First-principles data

r²SCAN predicts that Mn5Ru [C2/m] has an energy above hull of 6 meV/atom, a cohesive energy of 3.83 eV/atom, a states at Fermi level of 0.62 per eV per atom, an unenhanced Sommerfeld coefficient of 8.70 mJ/(mol K²) and a density of 7.38 g/cm³.
r²SCAN predicts that hexagonal S6Sb2V3 [P63/mcm, #193] has an isochoric heat capacity (50 K) of 53 J/(mol K), an isochoric heat capacity (100 K) of 120 J/(mol K), an isochoric heat capacity (200 K) of 207 J/(mol K), an isochoric heat capacity (298 K) of 239 J/(mol K), an isochoric heat capacity (600 K) of 265 J/(mol K) and an isochoric heat capacity (1000 K) of 271 J/(mol K).
r²SCAN gives La2In2Si [Cmcm] an energy above hull of 50 meV/atom, a cohesive energy of 4.15 eV/atom, a states at Fermi level of 0.42 per eV per atom, an unenhanced Sommerfeld coefficient of 5.00 mJ/(mol K²) and a density of 6.27 g/cm³.
r2SCAN+rVV10 predicts that orthorhombic As2La3S [Immm, #71] has an energy above hull of 0.0 meV/atom, a cohesive energy of 5.73 eV/atom, a states at Fermi level of 0.30 per eV per atom, an unenhanced Sommerfeld coefficient of 4.26 mJ/(mol K²) and a density of 5.91 g/cm³.
r²SCAN predicts that orthorhombic Ni2Sc3Zr [Pmc21, #26] has an energy above hull of 20 meV/atom, a cohesive energy of 4.84 eV/atom, a states at Fermi level of 0.95 per eV per atom, an unenhanced Sommerfeld coefficient of 13.38 mJ/(mol K²) and a density of 5.11 g/cm³.
r²SCAN gives orthorhombic AsFeNb [Pnma, #62] an isochoric heat capacity (50 K) of 17.1 J/(mol K), an isochoric heat capacity (100 K) of 43.8 J/(mol K), an isochoric heat capacity (200 K) of 64.2 J/(mol K), an isochoric heat capacity (298 K) of 69.6 J/(mol K), an isochoric heat capacity (600 K) of 73.5 J/(mol K) and an isochoric heat capacity (1000 K) of 74.4 J/(mol K).
r²SCAN gives monoclinic GaSnSr4 [C2/c, #15] an energy above hull of 67 meV/atom, a cohesive energy of 2.69 eV/atom, a states at Fermi level of 0.33 per eV per atom, an unenhanced Sommerfeld coefficient of 4.68 mJ/(mol K²), a density of 3.68 g/cm³ and a formation energy with spin-orbit coupling of -0.482 eV/atom.
r²SCAN predicts that CaRuB4 [Cmmm] has an energy above hull of 31 meV/atom, a cohesive energy of 5.96 eV/atom, a states at Fermi level of 0.30 per eV per atom, an unenhanced Sommerfeld coefficient of 4.20 mJ/(mol K²) and a density of 5.04 g/cm³.
r²SCAN gives tetragonal CePt3Si [P4mm, #99] an energy above hull of 0.0 meV/atom, a cohesive energy of 6.29 eV/atom, a states at Fermi level of 0.83 per eV per atom, an unenhanced Sommerfeld coefficient of 9.75 mJ/(mol K²), a density of 13.64 g/cm³ and a formation energy with spin-orbit coupling of -1.132 eV/atom. Measurements on it find a Sommerfeld coefficient of 390 mJ/(mol K²) (CePt3B type).
r²SCAN gives orthorhombic AlRh5Ta2 [Pbam, #55] an energy above hull of 0.0 meV/atom, a cohesive energy of 6.63 eV/atom, a states at Fermi level of 0.13 per eV per atom, an unenhanced Sommerfeld coefficient of 2.40 mJ/(mol K²), a density of 12.91 g/cm³ and a formation energy with spin-orbit coupling of -0.793 eV/atom.
r²SCAN gives V4GaC3 [P63/mmc] an energy above hull of 0.0 meV/atom, a cohesive energy of 6.15 eV/atom, a states at Fermi level of 0.36 per eV per atom, an unenhanced Sommerfeld coefficient of 6.80 mJ/(mol K²) and a density of 6.22 g/cm³.
a learned potential, harmonic, on a structure that the potential relaxed and DFT didn't gives trigonal Cu2PtSc3 [P-3m1, #164] a ratio of the lowest phonon gap's upper edge to its lower (1 if there is no gap) by a learned potential of 1.15, a zero-point energy by a learned potential of 28.1 meV per atom and a vibrational entropy at 298 K by a learned potential of 219.6 J/(mol K).
r²SCAN gives Mg2GaCr3S8 [R-3m] an isochoric heat capacity (50 K) of 43 J/(mol K), an isochoric heat capacity (100 K) of 144 J/(mol K), an isochoric heat capacity (200 K) of 265 J/(mol K), an isochoric heat capacity (298 K) of 307 J/(mol K), an isochoric heat capacity (600 K) of 337 J/(mol K) and an isochoric heat capacity (1000 K) of 344 J/(mol K).
r²SCAN predicts that triclinic Au4Pd7Zr [P-1, #2] has an energy above hull of 22 meV/atom, a cohesive energy of 4.36 eV/atom, a states at Fermi level of 0.36 per eV per atom, an unenhanced Sommerfeld coefficient of 10.1 mJ/(mol K²), a density of 13.92 g/cm³ and a formation energy with spin-orbit coupling of -0.362 eV/atom.
r²SCAN predicts that rock-salt scandium arsenide (ScAs) has a mean linear thermal expansion coefficient at 300 K of 10.40 10⁻⁶/K, a mean Grüneisen parameter at 300 K of 1.521, a heat capacity at constant pressure at 300 K of 47.04 J/(mol K) and an entropy at 298.15 K of 58.62 J/(mol K).
r2SCAN+rVV10 predicts that hexagonal Mo3Se6Te2W [P-6m2, #187] has a vibrational entropy (50 K) of 32 J/(mol K), a vibrational entropy (100 K) of 114 J/(mol K), a vibrational entropy (200 K) of 264 J/(mol K), a vibrational entropy (298 K) of 371 J/(mol K), a vibrational entropy (600 K) of 571 J/(mol K) and a vibrational entropy (1000 K) of 722 J/(mol K).